Simulation summary

compound  symmetry  method  result
palladium platinum arsenide Pd3PtAs2  Cmc2_1, No. 36  DFT (r2SCAN)  ρλ figure of merit along the worst transport axis 30.0 ×10⁻¹⁶ Ω m²
La-Sn-Bi compound La8Sn3Bi3  C2, No. 5  r²SCAN+rVV10  ρλ figure of merit along the worst transport axis 53.2 ×10⁻¹⁶ Ω m²; current spin polarisation P 61 %
Ir2ZnGa2  P4/mbm  DFT (r2SCAN)  ρλ figure of merit along the worst transport axis 15.9 ×10⁻¹⁶ Ω m²
yttrium indium carbide Y3InC3  Pmma, No. 51  DFT (r2SCAN)  ρλ figure of merit along the worst transport axis 45.7 ×10⁻¹⁶ Ω m²
La2GeN  Cmcm, No. 63  DFT (r2SCAN)  ρλ figure of merit along the worst transport axis 83.8 ×10⁻¹⁶ Ω m²
nickel aluminum antimonide Ni14AlSb  P4/mmm, No. 123  DFT (r2SCAN)  ρλ figure of merit along the worst transport axis 12.3 ×10⁻¹⁶ Ω m²; current spin polarisation P 36 %
Ti-Mn-Co-Ga compound TiMnCoGa  Pmmm, No. 47  DFT (r2SCAN)  ρλ figure of merit along the worst transport axis 48.8 ×10⁻¹⁶ Ω m²
ordered Sc3SiTe0.5Se1.5  C2/m, No. 12  DFT (r2SCAN)  ρλ figure of merit along the worst transport axis 36.8 ×10⁻¹⁶ Ω m²
Sr2Zn2Si3  Cmcm  DFT (r2SCAN)  ρλ figure of merit along the worst transport axis 101 ×10⁻¹⁶ Ω m²
Ni-Cu compound NiCu6  R-3m, No. 166  DFT (r2SCAN)  ρλ figure of merit along the worst transport axis 9.10 ×10⁻¹⁶ Ω m²
Ba-Pd-Ga compound Ba4Pd3Ga  Pmm2, No. 25  DFT (r2SCAN)  ρλ figure of merit along the worst transport axis 67.4 ×10⁻¹⁶ Ω m²
La-Pd-Al compound La2Pd9Al16  Immm, No. 71  DFT (r2SCAN)  ρλ figure of merit along the worst transport axis 48.6 ×10⁻¹⁶ Ω m²
Sc-Co-Ni compound Sc4Co2Ni  R-3m, No. 166  DFT (r2SCAN)  ρλ figure of merit along the worst transport axis 16.5 ×10⁻¹⁶ Ω m²
Ru-Ir compound Ru3Ir5  Pmm2, No. 25  DFT (r2SCAN)  ρλ figure of merit along the worst transport axis 8.91 ×10⁻¹⁶ Ω m²
cobalt aluminum silicide Co2AlSi  P4/mmm, No. 123  DFT (r2SCAN)  ρλ figure of merit along the worst transport axis 12.0 ×10⁻¹⁶ Ω m²; current spin polarisation P 58 %
BaRhBN  P4/nmm  DFT (r2SCAN)  ρλ figure of merit along the worst transport axis 404 ×10⁻¹⁶ Ω m²
Sr-Ag-Au compound Sr4Ag3Au5  Pm, No. 6  DFT (r2SCAN)  ρλ figure of merit along the worst transport axis 27.8 ×10⁻¹⁶ Ω m²
MgVRhIr  P4mm  DFT (r2SCAN)  ρλ figure of merit along the worst transport axis 12.6 ×10⁻¹⁶ Ω m²; current spin polarisation P -4 %
Hf-Ni-Al compound Hf2NiAl8  P4/mmm, No. 123  DFT (r2SCAN)  ρλ figure of merit along the worst transport axis 22.7 ×10⁻¹⁶ Ω m²
Y-Au-Ga compound YAu2Ga2  P4/nmm, No. 129  DFT (r2SCAN)  ρλ figure of merit along the worst transport axis 14.8 ×10⁻¹⁶ Ω m²
Pd2AgBi  P4/mmm  DFT (r2SCAN)  ρλ figure of merit along the worst transport axis 16.7 ×10⁻¹⁶ Ω m²
Ta5Mn  Cmmm  DFT (r2SCAN)  ρλ figure of merit along the worst transport axis 14.5 ×10⁻¹⁶ Ω m²
HfCrGe  I4/mmm  DFT (r2SCAN)  ρλ figure of merit along the worst transport axis 36.6 ×10⁻¹⁶ Ω m²
Fe-Co compound Fe4Co  C2/m, No. 12  DFT (r2SCAN)  ρλ figure of merit along the worst transport axis 11.5 ×10⁻¹⁶ Ω m²; current spin polarisation P 68 %